Calculated properties

PBEsol predicts that RuSi2 (Fm-3m) has a unit cell volume of 178.3 Å³, a number of atoms in the cell of 12 and a volume per atom of 14.86 Å³. PBEsol gives orthorhombic Pd₂GeSi (Pmc2₁) a unit cell volume of 121.4 Å³ and a number of formula units Z of 2. r2SCAN predicts that orthorhombic Al₃ZrY₅Si₆ (Imm2) has a unit cell volume (Z = 2) of 593.1 Å³. r2SCAN predicts that TlV2SbO8 (Pnma) has a unit cell volume (48 atoms) of 724.3 Å³ and a volume per atom of 15.09 Å³. HSE06 gives Zn3SnS4 (I-42m) a unit cell volume (Z = 2) of 366.9 Å³. PBEsol predicts that cubic Li₅SbO (F-43m) has a unit cell volume (28 atoms) of 457.2 Å³ and a volume per atom of 16.33 Å³. r2SCAN predicts that h-MgO (P6₃/mmc) has a unit cell volume of 44.00 Å³ and a number of formula units Z of 2. PBEsol0 gives monoclinic Rb₃BAs₂ (C2/c) a unit cell volume of 806.5 Å³ and a number of atoms in the cell of 24. PET-OMat-S (machine-learned potential) gives orthorhombic ZrB (Pnma) a unit cell volume of 108.6 Å³ and a number of formula units Z of 4. r2SCAN+U predicts that hexagonal FeCsO₂ (P6₃mc) has a unit cell volume of 322.6 Å³ and a number of atoms in the cell of 16. SCAN+rVV10 gives Ta2Pt3 (I4/mmm) a unit cell volume (Z = 2) of 159.8 Å³. r2SCAN+D3(BJ) predicts that Hf2PtS4Te2 (Cm) has a unit cell volume of 429.8 Å³ and a number of atoms in the cell of 18. Vashishta (force field) predicts that high cristobalite (SiO₂) has a unit cell volume (24 atoms) of 414.0 Å³ and a volume per atom of 17.25 Å³. HSEsol gives hexagonal Bi₂HgHf₆ (P-62m) a unit cell volume (9 atoms) of 198.7 Å³. r2SCAN+rVV10 gives BiSc6Te5 (C2/m) a unit cell volume of 610.1 Å³ and a number of atoms in the cell of 24. MACE-MPA-0 (machine-learned potential) predicts that orthorhombic NbScGe₂ (Pmn2₁) has a unit cell volume of 141.9 Å³, a number of atoms in the cell of 8 and a volume per atom of 17.74 Å³. PBE predicts that orthorhombic NiPdPtFe (Pmm2) has a unit cell volume (12 atoms) of 163.7 Å³ and a volume per atom of 13.64 Å³. HSE06 predicts that orthorhombic Pd₄ZrTi₂Ge₂Si₂ (Immm) has a unit cell volume (Z = 2) of 341.4 Å³ and a volume per atom of 15.52 Å³. PET-OMat-S (machine-learned potential) predicts that ZrHfO₄ (C2/m) has a unit cell volume of 344.8 Å³ and a number of atoms in the cell of 24. r2SCAN predicts that tetragonal BiIn₃Te₄ (I4/mmm) has a unit cell volume of 507.0 Å³ and a number of formula units Z of 2. r2SCAN+D3(BJ) predicts that monoclinic C₆H₃Cl₃ (C2/c) has a unit cell volume (48 atoms) of 693.7 Å³. HSE06 predicts that tetragonal CdPb₂Te₃ (I4/mmm) has a unit cell volume of 391.0 Å³ and a number of atoms in the cell of 12. LDA predicts that tetragonal ScBSe₃ (I-4m2) has a unit cell volume (10 atoms) of 194.4 Å³. SOGGA gives monoclinic AlAgKF₆ (C2) a unit cell volume (Z = 2) of 283.6 Å³. r2SCAN+rVV10 predicts that rocksalt YTe (Fm-3m) has a unit cell volume of 231.3 Å³ and a number of formula units Z of 4. r2SCAN gives Mg2HfZn9 (R-3m) a unit cell volume (hexagonal axes) of 560.2 Å³ and a number of formula units Z of 3. r2SCAN+rVV10 predicts that tetragonal Be₂SbI (I-42d) has a unit cell volume of 380.5 Å³ and a number of formula units Z of 4. PET-OMAD-S (machine-learned potential) predicts that trigonal Zn₃MgS₄ (P3m1) has a unit cell volume of 160.1 Å³, a number of formula units Z of 1 and a volume per atom of 20.01 Å³. SCAN predicts that tetragonal SnHfO₄ (P-4m2) has a unit cell volume (Z = 1) of 66.69 Å³. r2SCAN+rVV10 predicts that trigonal CoSb₂Te₅ (P-3) has a unit cell volume of 965.8 Å³ and a number of formula units Z of 4. BEEF-vdW gives rhombohedral Au₃Na₂KSbP (R3m) a unit cell volume (hexagonal axes) of 630.8 Å³, a number of atoms in the cell of 24 and a volume per atom of 26.28 Å³. PET-OMat-S+D3(BJ) (machine-learned potential) gives Sc2InAl3N6 (P31m) a unit cell volume of 150.3 Å³ and a number of formula units Z of 1.